Calculated properties

AlB$_{3}$N$_{4}$ (Imm2); GFN1-xTB (tight binding) (remark: doubtful: it relaxed to a cell whose proportions differ from the given one's by over 8%); unit-cell volume (Z = 2): 184.1 Å³
GaS (R3m); PET-OMat-S+D3(BJ) (machine-learned potential); unit cell volume (hexagonal axes): 256.7 Å³; number of atoms in the cell: 12